First-principles data

LuNi7O12 (No. 204) by r2SCAN+U → hull distance 90 meV per atom, DOS at the Fermi level 0.15 per eV per atom, bare Sommerfeld coefficient 7.2 mJ/(mol K²), mass density 7.00 g/cc
Sr2Pd4AgSb3 (No. 115) by r2SCAN → hull distance 0.0 meV per atom, cohesive energy E_c 3.82 eV/atom, DOS at the Fermi level 0.44 per eV per atom, bare Sommerfeld coefficient 10.4 mJ/(mol K²), mass density 7.82 g/cc, ΔH_f (incl. SOC) -0.764 eV/atom
TaFe4Ru (No. 216) by r2SCAN → hull distance 80 meV per atom, cohesive energy E_c 5.55 eV/atom, DOS at the Fermi level 0.77 per eV per atom, bare Sommerfeld coefficient 10.86 mJ/(mol K²), mass density 10.72 g/cc, ΔH_f (incl. SOC) -0.065 eV/atom
Sc5As2Se (Pnma) by r2SCAN → hull distance 32 meV per atom, cohesive energy E_c 4.82 eV/atom, DOS at the Fermi level 0.65 per eV per atom, bare Sommerfeld coefficient 12.16 mJ/(mol K²), mass density 4.80 g/cc